Simulation summary

Formula, Symmetry, System, Theory, DOS within ~0.2 eV of EF [states/eV per atom], Spin polarization P close to the Fermi level [%], "E_MCA (positive: easy axis, negative: easy plane) [meV/atom]", K_MCA (> 0 for an easy axis) [MJ/m³], mL (most magnetic element) [μB], Strain energy [meV/atom]
FeZn6, "Fm-3m, no. 225", +2% isotropic strain within the (111) plane, DFT (PBEsol), 0.294, 33.53, 0.002, 0.025, 0.034, 6.917